DFT results

Compound  Symmetry  Method  Band gap calculated with the r2SCANh hybrid functional [eV]  Minimum direct gap minus fundamental gap from r2SCANh [eV]
ScCrO4  I41/amd  r2SCANh  1.09  0.33